First-principles data

r2SCAN run on tetragonal SnNb2Hf (P4/mmm, tetragonal) finished: energy above hull = 59 meV/atom, cohesive energy = 5.83 eV/atom, states at Fermi level = 0.65 per eV per atom, unenhanced Sommerfeld coefficient = 6.08 mJ/(mol K²), density = 10.26 g/cm³, formation energy with spin-orbit coupling = -0.209 eV/atom
r2SCAN run on Gd2Mn2O5S2 (I4/mmm) finished: energy above hull = 211 meV/atom, cohesive energy = 5.50 eV/atom, states at Fermi level = 0.013 per eV per atom, unenhanced Sommerfeld coefficient = 0.3 mJ/(mol K²), density = 5.96 g/cm³
r2SCAN run on hexagonal TlPdSm (P-62m, hexagonal) (remark: 4f levels left out) finished: energy above hull = 0.0 meV/atom, states at Fermi level = 0.73 per eV per atom, unenhanced Sommerfeld coefficient = 5.13 mJ/(mol K²), density = 11.15 g/cm³, formation energy with spin-orbit coupling = -0.757 eV/atom
r2SCAN run on tetragonal Sn6Ru4Gd (I-42m, tetragonal) finished: energy above hull = 0.0 meV/atom, cohesive energy = 4.76 eV/atom, states at Fermi level = 0.58 per eV per atom, unenhanced Sommerfeld coefficient = 15.0 mJ/(mol K²), density = 9.13 g/cm³, formation energy with spin-orbit coupling = -0.325 eV/atom
r2SCAN run on Li5Si2As4 (C2/m) finished: energy above hull = 47 meV/atom, cohesive energy = 3.15 eV/atom, states at Fermi level = 0.07 per eV per atom, unenhanced Sommerfeld coefficient = 1.8 mJ/(mol K²), density = 3.17 g/cm³
r2SCAN run on monoclinic Pd3Se2 (C2/c, monoclinic) finished: energy above hull = 83 meV/atom, cohesive energy = 3.72 eV/atom, states at Fermi level = 0.70 per eV per atom, unenhanced Sommerfeld coefficient = 8.20 mJ/(mol K²), density = 9.05 g/cm³
r2SCAN run on orthorhombic Ga2LaCa (Amm2, orthorhombic) finished: energy above hull = 22 meV/atom, cohesive energy = 3.54 eV/atom, states at Fermi level = 0.69 per eV per atom, unenhanced Sommerfeld coefficient = 6.52 mJ/(mol K²), density = 4.85 g/cm³
r2SCAN run on Sc5Mg (Cm) finished: energy above hull = 29 meV/atom, cohesive energy = 3.63 eV/atom, states at Fermi level = 0.96 per eV per atom, unenhanced Sommerfeld coefficient = 13.56 mJ/(mol K²), density = 2.81 g/cm³
r2SCAN run on monoclinic Mo8W2Sc (C2/m, monoclinic) finished: energy above hull = 18 meV/atom, cohesive energy = 5.89 eV/atom, states at Fermi level = 0.50 per eV per atom, unenhanced Sommerfeld coefficient = 13.1 mJ/(mol K²), density = 11.13 g/cm³, formation energy with spin-orbit coupling = 0.020 eV/atom
r2SCAN run on ScZr4 (I4/m) finished: energy above hull = 82 meV/atom, cohesive energy = 5.29 eV/atom, states at Fermi level = 1.47 per eV per atom, unenhanced Sommerfeld coefficient = 17.40 mJ/(mol K²), density = 5.82 g/cm³
r2SCAN run on cubic Zn2RhNi (Fm-3m, cubic) finished: energy above hull = 0.0 meV/atom, cohesive energy = 3.63 eV/atom, states at Fermi level = 0.37 per eV per atom, unenhanced Sommerfeld coefficient = 3.48 mJ/(mol K²), density = 9.72 g/cm³
r2SCAN run on hexagonal Sn2Al3PtMg3 (P-62m, hexagonal) finished: energy above hull = 49 meV/atom, cohesive energy = 3.53 eV/atom, states at Fermi level = 0.15 per eV per atom, unenhanced Sommerfeld coefficient = 3.15 mJ/(mol K²), density = 5.43 g/cm³, formation energy with spin-orbit coupling = -0.407 eV/atom